[r2SCAN meta-GGA] zinc silicate (P-3m1): unit cell volume = 148.8 Å³, number of formula units Z = 2, volume per atom = 10.63 Å³
[r2SCAN meta-GGA] Sn2Ge3S2Te3 (Cm): unit cell volume = 543.8 Å³, number of formula units Z = 2, volume per atom = 27.19 Å³
[r2SCAN meta-GGA] HfTa5C5 (C2/m): cell volume V = 267.1 Å³, number of formula units Z = 2
[HSE06 hybrid DFT] Zn2SnTe4 (I-4): unit-cell volume = 453.9 Å³, number of atoms in the cell = 14, volume per atom = 32.42 Å³
[DFT-LDA] TaMoSn2S8 (Pmm2): cell volume V = 238.8 Å³, number of formula units Z = 1, volume per atom = 19.90 Å³
[r2SCAN+rVV10] Cs4Pm3TmS8 (R-3m): cell volume (hexagonal axes) = 1426 Å³, number of formula units Z = 3
[PET-OMat-S (machine-learned potential)] Si2GeSn (P3m1) (remark: doubtful: it relaxed to a cell whose proportions differ from the given one's by over 8%): cell volume (8 atoms) = 195.6 Å³
[r2SCAN+SOC] ZrTi5N6 (P4/mmm): conventional cell volume = 120.1 Å³, number of atoms in the cell = 12, volume per atom = 10.01 Å³
[r2SCAN meta-GGA] beta-tungsten monoboride: volume of the conventional unit cell (Z = 4) = 82.80 Å³
[r2SCAN meta-GGA] Mn4GaSi3 (R3): cell volume (hexagonal axes) = 297.9 Å³, number of formula units Z = 3, volume per atom = 12.41 Å³
[rev-vdW-DF2] SiSb4S7 (P-3m1): unit cell volume (Z = 1) = 278.1 Å³
[MACE-MPA-0 (machine-learned potential)] InSbNi2O6 (R3): volume of the conventional unit cell (hexagonal axes, Z = 3) = 343.4 Å³, volume per atom = 11.45 Å³
[r2SCAN meta-GGA] SrTi4(AsO4)6 (R-3): cell volume (hexagonal axes, 105 atoms) = 1477 Å³
[OFR2] 2H-barium nickelate (P63/mmc): volume of the unit cell = 129.3 Å³, number of formula units Z = 2
[HSE06 hybrid DFT] NaInSnO4 (P4122): volume of the conventional unit cell (Z = 4) = 381.4 Å³, volume per atom = 13.62 Å³
[MACE-MPA-0 (machine-learned potential)] V2RhPd2 (I4/mmm): volume of the unit cell = 143.4 Å³, number of atoms in the cell = 10, volume per atom = 14.34 Å³